Computed values

[DFT (LDA)] Ag2 Cl1 I1 (R3̄m): unit cell volume (hexagonal axes) = 269.5 Å³, number of formula units Z = 3
[DFT-PBEsol] Zn3SSe2 (Cc): cell volume = 509.2 Å³, number of atoms in the cell = 24
[DFT-PBE] hexagonal WSi2 (P6422): volume of the unit cell (9 atoms) = 122.9 Å³
[MS-PBEl] tantalum hafnium indium carbide (TaHfInC) (P3̄m1): volume of the conventional unit cell = 131.2 Å³, number of formula units Z = 2
[DFT-PBE] gadolinium tantalum boride (GdTa₂B₆) (P6/mmm): unit-cell volume = 90.27 Å³, number of atoms in the cell = 9, volume per atom = 10.03 Å³
[DFT-PBE] W₆Mo intermetallic (R3̄): cell volume (hexagonal axes, 21 atoms) = 338.4 Å³
[DFT (LDA)] lead tin selenide (Pb₃SnSe₄) (C2/m): unit cell volume (Z = 2) = 434.3 Å³, volume per atom = 27.14 Å³
[r²SCAN+rVV10] Bi3 S2 Te2 (C2/m): volume of the conventional unit cell (Z = 2) = 449.7 Å³
[DFT-r2SCAN] ScPd₂ZnGa₂ intermetallic (P3̄m1): cell volume = 96.13 Å³, number of atoms in the cell = 6
[rev-vdW-DF2] HfPdTe4 (P-3m1): unit cell volume (Z = 1) = 165.8 Å³, volume per atom = 27.63 Å³
[DFT (LDA)] As1 Mg1 P1 Pb1 (I2₁2₁2₁): volume of the unit cell (16 atoms) = 429.9 Å³
[DFT-r2SCAN] epsilon-diiron nitride: unit-cell volume (9 atoms) = 90.72 Å³
[DFT-r2SCAN] strontium dioxide (P4₂/mnm): cell volume = 91.50 Å³, number of formula units Z = 2
[DFT-r2SCAN] In4NP3 (Cm): unit-cell volume = 365.9 Å³, number of atoms in the cell = 16
[DFT-PBE] K4Li2Sm3H10 (I4/mmm): volume of the unit cell (38 atoms) = 761.1 Å³, volume per atom = 20.03 Å³
[DFT-HSE06] cesium erbium sulfide (CsErS₂) (R3̄m): volume of the unit cell (hexagonal axes) = 344.5 Å³, number of formula units Z = 3, volume per atom = 28.70 Å³
[DFT-r2SCAN] α-titanium(II) oxide (C2/m): unit cell volume = 213.6 Å³, number of formula units Z = 10, volume per atom = 10.68 Å³
[DFT-PBEsol] europium ruthenium antimonide (EuRu₄Sb₁₂) (Im3̄): unit cell volume = 796.6 Å³, number of formula units Z = 2, volume per atom = 23.43 Å³
[r²SCAN+U] CuNiCoFeO4 (P21/c): cell volume (Z = 4) = 333.8 Å³, volume per atom = 10.43 Å³
[PBE+D3(BJ)] ZrSSe (P3m1): unit cell volume (Z = 1) = 68.83 Å³
[r²SCAN+rVV10] Au1 I1 K6 O2 (Fm3̄m): volume of the unit cell = 1136 Å³, number of atoms in the cell = 40
[optB88-vdW] rubidium lithium lead oxide (Rb₂Li₂PbO₄) (C2/m): unit cell volume (Z = 2) = 271.1 Å³
[DFT-r2SCAN] magnesium hafnium nitride (Mg₄HfN₄) (C2/m): unit-cell volume (18 atoms) = 219.6 Å³
[r²SCAN+rVV10] As2 S2 Se1 (P2₁/c): unit cell volume (20 atoms) = 486.0 Å³